Within PET-OMAD-S (machine-learned potential), Ba$_2$CdAsBi [Cmc2$_1$, no. 36] is found to have a cell volume (Z = 4) of 700.0 Å³ and a volume per atom of 35.00 Å³.